First-principles data

| Compound | Symmetry | Theory | Result |
|---|---|---|---|
| S4 Sc3 Y1 | Cmmm | DFT-r2SCAN | Y 4d PDOS at E_F (states/eV/Y atom) 0.59; Sc 3d PDOS at E_F (states/eV/Sc atom) 0.94; S 3p PDOS at E_F (states/eV/S atom) 0.069 |
| Pa1 Pu1 S4 Tl2 | P2/m | r²SCAN+rVV10 | S 3p PDOS at E_F (states/eV/S atom) 0.030 |
| Al4 Nb2 Zr1 | I4/mmm | DFT-r2SCAN | Zr 4d PDOS at E_F (states/eV/Zr atom) 0.45; Nb 4d PDOS at E_F (states/eV/Nb atom) 0.32; Al 3p PDOS at E_F (states/eV/Al atom) 0.054 |
| Ga2 Ru3 V1 | P4/mmm | DFT-r2SCAN | V 3d PDOS at E_F (states/eV/V atom) 0.36; Ru 4d PDOS at E_F (states/eV/Ru atom) 0.53; Ga 4s PDOS at E_F (states/eV/Ga atom) 0.006; Ga 4p PDOS at E_F (states/eV/Ga atom) 0.10 |
| Ga1 S5 Y6 | C2/m | DFT-r2SCAN | Y 4d PDOS at E_F (states/eV/Y atom) 0.51; Ga 4s PDOS at E_F (states/eV/Ga atom) 0.003; Ga 4p PDOS at E_F (states/eV/Ga atom) 0.25; S 3p PDOS at E_F (states/eV/S atom) 0.063 |
| Ba1 Ge1 Sn1 Sr1 | Amm2 | DFT-r2SCAN | Ba 5d PDOS at E_F (states/eV/Ba atom) 0.40; Sr 4d PDOS at E_F (states/eV/Sr atom) 0.26; Sn 5s PDOS at E_F (states/eV/Sn atom) 0.018; Sn 5p PDOS at E_F (states/eV/Sn atom) 0.17; Ge 4s PDOS at E_F (states/eV/Ge atom) 0.025; Ge 4p PDOS at E_F (states/eV/Ge atom) 0.19 |
| Cr1 Ta2 W1 | Fm-3m | DFT-r2SCAN | Ta 5d PDOS at E_F (states/eV/Ta atom) 0.59; W 5d PDOS at E_F (states/eV/W atom) 0.52; Cr 3d PDOS at E_F (states/eV/Cr atom) 1.31 |
| Ga2 Pt1 Y2 | C2/m | DFT-r2SCAN | Y 4d PDOS at E_F (states/eV/Y atom) 0.52; Pt 5d PDOS at E_F (states/eV/Pt atom) 0.19; Ga 4s PDOS at E_F (states/eV/Ga atom) 0.021; Ga 4p PDOS at E_F (states/eV/Ga atom) 0.38 |
| CaNiGe | C2/m | DFT-r2SCAN | Ca 3d PDOS at E_F (states/eV/Ca atom) 0.28; Ni 3d PDOS at E_F (states/eV/Ni atom) 0.49; Ge 4s PDOS at E_F (states/eV/Ge atom) 0.034; Ge 4p PDOS at E_F (states/eV/Ge atom) 0.47 |
| Ca2In3Ge2 | Cmmm | DFT-r2SCAN | Ca 3d PDOS at E_F (states/eV/Ca atom) 0.32; In 5s PDOS at E_F (states/eV/In atom) 0.11; In 5p PDOS at E_F (states/eV/In atom) 0.36; Ge 4s PDOS at E_F (states/eV/Ge atom) 0.057; Ge 4p PDOS at E_F (states/eV/Ge atom) 0.23 |
| Al5 Ba2 Ca3 In1 | P-6m2 | DFT-r2SCAN | Ba 5d PDOS at E_F (states/eV/Ba atom) 0.46; Ca 3d PDOS at E_F (states/eV/Ca atom) 0.37; In 5s PDOS at E_F (states/eV/In atom) 0.017; In 5p PDOS at E_F (states/eV/In atom) 1.38; Al 3p PDOS at E_F (states/eV/Al atom) 0.34 |
| C1 S1 Y4 | P2/m | DFT-r2SCAN | Y 4d PDOS at E_F (states/eV/Y atom) 0.50; C 2p PDOS at E_F (states/eV/C atom) 0.071; S 3p PDOS at E_F (states/eV/S atom) 0.023 |
| Hf1 Mn1 Rh1 Ru1 | F-43m | DFT-r2SCAN | Hf 5d PDOS at E_F (states/eV/Hf atom) 0.47; Mn 3d PDOS at E_F (states/eV/Mn atom) 0.27; Ru 4d PDOS at E_F (states/eV/Ru atom) 0.57; Rh 4d PDOS at E_F (states/eV/Rh atom) 0.31 |
| Ge1 Hf1 Zn2 | P4/mmm | DFT-r2SCAN | Hf 5d PDOS at E_F (states/eV/Hf atom) 0.65; Zn 3d PDOS at E_F (states/eV/Zn atom) 0.012; Ge 4s PDOS at E_F (states/eV/Ge atom) 0.057; Ge 4p PDOS at E_F (states/eV/Ge atom) 0.22 |
| Ga7 Ta3 | C2/m | DFT-r2SCAN | Ta 5d PDOS at E_F (states/eV/Ta atom) 0.67; Ga 4s PDOS at E_F (states/eV/Ga atom) 0.037; Ga 4p PDOS at E_F (states/eV/Ga atom) 0.097 |
| As3 In2 Na2 | C2/m | r²SCAN+rVV10 | In 5s PDOS at E_F (states/eV/In atom) 0.058; In 5p PDOS at E_F (states/eV/In atom) 0.036; As 4s PDOS at E_F (states/eV/As atom) 0.010; As 4p PDOS at E_F (states/eV/As atom) 0.21 |